{"compound": "InLaCa2Te4", "space_group": "P2/m, no. 10", "method": "r2SCAN+rVV10", "shear modulus [GPa]": 20.8, "tensile modulus [GPa]": 53.0, "Poisson's ratio (μ)": 0.27, "density ρ [g cm⁻³]": 5.17, "incompressibility K [GPa]": 38.8, "universal anisotropy index (5G_V/G_R + K_V/K_R − 6)": 2.0}
{"compound": "CdP4O11", "space_group": "P-1, no. 2", "method": "DFT-r2SCAN", "shear modulus [GPa]": 22.3, "tensile modulus [GPa]": 53.3, "Poisson's ratio (μ)": 0.19, "density ρ [g cm⁻³]": 3.16, "incompressibility K [GPa]": 28.2, "universal anisotropy index (5G_V/G_R + K_V/K_R − 6)": 0.56}
{"compound": "RbTl2GeS3", "space_group": "C2/m", "method": "r2SCAN+rVV10", "shear modulus [GPa]": 13, "tensile modulus [GPa]": 32}
{"compound": "Cu2Mg7O9", "space_group": "P-1", "method": "DFT-r2SCAN", "shear modulus [GPa]": 110, "tensile modulus [GPa]": 269, "Poisson's ratio (μ)": 0.22, "density ρ [g cm⁻³]": 4.34, "incompressibility K [GPa]": 157, "universal anisotropy index (5G_V/G_R + K_V/K_R − 6)": 0.44}